{"compound": "Sc2HfO", "space_group": "Cmmm", "method": "SevenNet-0 (machine-learned potential)", "unit cell volume [Å³]": 141.9, "number of formula units Z": 2, "volume per atom [Å³]": 17.74}
{"compound": "GeTe4Zr", "space_group": "Cmc21", "method": "rev-vdW-DF2", "volume of the conventional unit cell [Å³]": 710.2, "number of formula units Z": 4}
{"compound": "BaPd2Ge2", "space_group": "I4/mmm", "method": "r2SCAN", "volume of the conventional unit cell (10 atoms) [Å³]": 222.9}
{"compound": "2H-SiC", "space_group": "P63mc", "method": "PBE", "unit cell volume [Å³]": 42.28, "number of formula units Z": 2, "volume per atom [Å³]": 10.57}
{"compound": "KLaO6Zr2", "space_group": "P4/mmm", "method": "PBE", "unit cell volume [Å³]": 143.6, "number of formula units Z": 1}
{"compound": "Al2CaRu", "space_group": "P4/mmm", "method": "optB88-vdW", "unit cell volume (Z = 1) [Å³]": 72.90}
{"compound": "CaMgSi3Tb3", "space_group": "P-31m", "method": "r2SCAN", "volume of the unit cell [Å³]": 385.1, "number of formula units Z": 2, "volume per atom [Å³]": 24.07}
{"compound": "elpasolite cesium sodium bismuth chloride", "method": "r2SCAN-L", "unit-cell volume [Å³]": 1269, "number of formula units Z": 4, "volume per atom [Å³]": 31.72}
{"compound": "GdSb3O9", "space_group": "P21/m", "method": "r2SCAN", "volume of the conventional unit cell (26 atoms) [Å³]": 322.4, "volume per atom [Å³]": 12.40}
{"compound": "Cu3Sn2S2", "space_group": "R-3m", "method": "r2SCAN+D3(BJ)", "unit cell volume (hexagonal axes) [Å³]": 362.2, "number of formula units Z": 3}
{"compound": "TiNb2Ru3", "space_group": "P4/mmm", "method": "PET-OMAD-S (machine-learned potential)", "unit-cell volume (Z = 1) [Å³]": 89.94}
{"compound": "Ta5Ti", "space_group": "P2/m", "method": "r2SCAN", "volume of the unit cell [Å³]": 107.2, "number of atoms in the cell": 6}
{"compound": "S4V5", "space_group": "I4/m", "method": "PBEsol", "unit-cell volume (Z = 2) [Å³]": 244.5}
{"compound": "ordered In0.5Ga0.5Se0.25Te0.75", "space_group": "Fmm2", "method": "LDA", "volume of the unit cell [Å³]": 868.9, "number of atoms in the cell": 32}
{"compound": "Ag3Bi2SbSe6", "space_group": "P-3m1", "method": "r2SCAN", "volume of the unit cell (12 atoms) [Å³]": 293.9}
{"compound": "LiRbS", "space_group": "P-6m2", "method": "AM05", "cell volume (Z = 1) [Å³]": 75.49}
{"compound": "In3GaAs2Sb2", "space_group": "Pmm2", "method": "MACE-MPA-0 (machine-learned potential)", "unit cell volume [Å³]": 250.2, "number of formula units Z": 1, "volume per atom [Å³]": 31.27}
{"compound": "1T-WS2", "space_group": "P-3m1", "method": "GFN1-xTB (tight binding)", "unit-cell volume [Å³]": 48.73, "number of formula units Z": 1, "volume per atom [Å³]": 16.24}
{"compound": "Al4CuTi2", "space_group": "R3m", "method": "EAM (force field)", "unit-cell volume (hexagonal axes, Z = 3) [Å³]": 346.7}
{"compound": "BaLa2O2", "space_group": "I4/mmm", "method": "PBEsol", "volume of the conventional unit cell (10 atoms) [Å³]": 330.0, "volume per atom [Å³]": 33.00}
{"compound": "C4Hf3V", "space_group": "Pm-3m", "method": "HSE06", "conventional cell volume (8 atoms) [Å³]": 92.92}
{"compound": "S2Se4Sn3", "space_group": "P3m1", "method": "rev-vdW-DF2", "volume of the conventional unit cell [Å³]": 226.6, "number of atoms in the cell": 9}
{"compound": "LaLi2NdO4", "space_group": "I-4m2", "method": "MACE-MPA-0 (machine-learned potential)", "conventional cell volume [Å³]": 248.2, "number of formula units Z": 2}
{"compound": "Cd2MgS3", "space_group": "I-4m2", "method": "TM", "conventional cell volume [Å³]": 290.2, "number of atoms in the cell": 12}
{"compound": "Ca5Ir2Y", "space_group": "P2/c", "method": "r2SCAN", "cell volume V (Z = 2) [Å³]": 476.6}
{"compound": "HfSe4Sn", "space_group": "P2/c", "method": "r2SCAN+rVV10", "volume of the conventional unit cell (12 atoms) [Å³]": 314.5}
{"compound": "Sc4SnO8", "space_group": "C2/m", "method": "PBEsol", "cell volume [Å³]": 349.5, "number of formula units Z": 2}
{"compound": "F3InMg", "space_group": "Pm-3m", "method": "HSE06", "unit-cell volume [Å³]": 68.95, "number of formula units Z": 1}
{"compound": "BrCrLi2Se2", "space_group": "R-3m", "method": "r2SCAN+rVV10", "unit cell volume (hexagonal axes) [Å³]": 335.5, "number of formula units Z": 3, "volume per atom [Å³]": 18.64}
{"compound": "CCo2LaNi", "space_group": "P4/mmm", "method": "PET-OMat-S (machine-learned potential)", "unit cell volume [Å³]": 65.14, "number of atoms in the cell": 5}
{"compound": "AgAlNiTa", "space_group": "F-43m", "method": "EAM (force field)", "conventional cell volume [Å³]": 251.5, "number of atoms in the cell": 16, "volume per atom [Å³]": 15.72}
{"compound": "CuH3O7STb", "space_group": "Pnma", "method": "r2SCAN", "conventional cell volume (52 atoms) [Å³]": 550.2}